DFT results

hybrid DFT (HSE06) run on C-type Er2Si2O7 (remark: other calculations of this phase find no net moment) finished: total spin moment per formula unit = 6.00 μB
DFT (r2SCAN) run on Ni3MnSc2 in P63/mmc finished: total spin moment per formula unit = 3.58 μB
DFT (r2SCAN) run on Mn3NP in Cmcm (remark: another spin order may be lower) finished: magnetic moment = 8.29 μB/formula unit
r2SCANh run on NbSrO2N in I212121 finished: magnetic moment = 0.00 μB/formula unit
DFT (PBE) run on RbOs2O6 in Fd-3m finished: net moment per formula unit = 0.00 μB
DFT (PBEsol) run on UAs2 in P4/nmm (remark: other calculations of this phase find no net moment) finished: magnetic moment = 1.32 μB/formula unit
DFT (r2SCAN) run on FeCo14Ga in Cmmm finished: net magnetic moment = 29.18 μB/formula unit
r2SCANh run on Zn8Ta7O28P in Cm finished: total spin moment per formula unit = 0.00 μB
r2SCAN+rVV10 run on Rh14CsTe2 in P4/mmm finished: total spin moment = 0.00 μB per formula unit
DFT (r2SCAN) run on Al2Cu2Co in I4/mmm finished: total magnetic moment = 0.00 μB/formula unit
DFT (r2SCAN) run on Ga2SrSe4 in P4/nbm finished: net magnetic moment = 0.00 μB/formula unit
DFT (r2SCAN) run on Ca3ErSc7ThO16 in P21 (remark: 4f moments left out) finished: total spin moment per formula unit = 0.00 μB
DFT (PBEsol) run on Cs2Na3C2N7 in Cm finished: magnetic moment = 0.00 μB per formula unit
DFT (r2SCAN) run on CaCuO4B in Pmma (remark: the magnetic order is undecided) finished: magnetic moment per formula unit = 0.41 μB
hybrid DFT (HSE06) run on CaCe2UO8 in I4/mmm finished: magnetic moment = 0.00 μB/formula unit
DFT (PBE) run on NiMgO2 in P3m1 (remark: doubtful; another spin order may be lower) finished: net magnetic moment = 2.0 μB/formula unit
DFT (r2SCAN) run on Sc3GeN3 in P21/m finished: M_tot per f.u. = 0.00 μ_B
DFT (r2SCAN) run on CsNbTeO6 in Ima2 finished: total spin moment = 0.00 μB/formula unit
r2SCAN+rVV10 run on PdMgTe in F-43m finished: total spin moment = 0.00 μB/formula unit
DFT (r2SCAN) run on Ga4Hf2Mg2Sc5B16 in P-6m2 finished: magnetic moment = 0.00 μB/formula unit
r2SCAN+rVV10 run on Zr3N2 in Immm finished: total magnetic moment per formula unit = 0.00 μB
r2SCAN+rVV10 run on PtNi3Cu2 in P-3m1 (remark: another spin order may be lower) finished: magnetic moment = 2.32 μB per formula unit
DFT (r2SCAN) run on PdNi5Na4 in Cm (remark: another spin order may be lower) finished: magnetic moment = 3.60 μB per formula unit
HISS run on AgPd2Cr in P4/mmm (remark: doubtful: the run may have ended in a false, metastable or unconverged electronic or spin state; other calculations of this phase find no net moment) finished: magnetic moment = 4.37 μB per formula unit